With DFT-r2SCAN, we obtain for In5Ga4 (C2/m) a C46 of -1.7 GPa. Calculations on a (10-11) slab of cesium europium sulfide (CsEuS2) (No. 166) (terminated by half a plane of Cs over S) with r2SCAN+rVV10 yield a half the trace of the surface stress tensor (tensile positive) of 0.4 N/m. Calculations on Nb4GeC2N (No. 187) with DFT-r2SCAN yield an electric field gradient (EFG) Vzz at germanium nuclei of -16.7 ×10²¹ V/m², a Ge-site field-gradient asymmetry parameter of 0.00, a Ge quadrupolar coupling magnitude of 78.9 MHz, a highest pure quadrupole resonance frequency of germanium of 13.2 MHz, an electric field gradient (EFG) Vzz at carbon nuclei of 0.33 ×10²¹ V/m² and a C-site field-gradient asymmetry parameter of 0.00. With HSE06+BSE, we obtain for SiAs2O7 (No. 176) (in the SiP2O7 lattice) a binding energy of the lowest zero-momentum exciton of 0.910 eV, an optical gap (lowest bright exciton) of 5.073 eV and a refractive index at λ = 589 nm from the Bethe–Salpeter equation of 1.824.